DFT results

rVV10 gives monoclinic Bi₇SbSe₁₂ in Pm a cell volume of 589.6 Å³, a number of formula units Z of 1 and a volume per atom of 29.48 Å³.
PBEsol predicts that hexagonal SrRhP in P-6m2 has a volume of the conventional unit cell of 62.88 Å³ and a number of formula units Z of 1.
PBEsol gives orthorhombic AgMg₄Zn in Cmmm a cell volume (Z = 2) of 230.1 Å³ and a volume per atom of 19.18 Å³.
PBE predicts that hexagonal TmMn₆Ge₆ in P6/mmm has a cell volume V (13 atoms) of 188.0 Å³.
r2SCAN predicts that tetragonal Tl₂TeCl₄ in I4/mmm has a conventional cell volume of 453.9 Å³, a number of formula units Z of 2 and a volume per atom of 32.42 Å³.
MACE-MPA-0 (machine-learned potential) predicts that KLaTi2O6 in Amm2 has a volume of the conventional unit cell of 245.4 Å³ and a number of formula units Z of 2.
r2SCAN+rVV10 gives monoclinic AlAs₃O₆ in Cc a unit cell volume of 584.4 Å³ and a number of formula units Z of 4.
HSE06 gives Cd4Be3S6Se in R3m a unit cell volume (hexagonal axes) of 875.8 Å³ and a number of atoms in the cell of 42.
rigid-ion Morse (force field) predicts that rhombohedral barium titanium oxide (remark: doubtful) has a cell volume (hexagonal axes, 15 atoms) of 192.3 Å³.
LDA predicts that orthorhombic CoPdAgIn in Pmmm (remark: doubtful: it relaxed to a cell whose proportions differ from the given one's by over 8%) has a unit-cell volume of 59.07 Å³ and a number of formula units Z of 1.
r2SCAN predicts that tetragonal Ag₃Pb in I4/mmm has a volume of the unit cell (Z = 2) of 160.3 Å³ and a volume per atom of 20.04 Å³.
r2SCAN gives rhombohedral Y₂SnS in R-3m a volume of the unit cell (hexagonal axes) of 307.4 Å³ and a number of atoms in the cell of 12.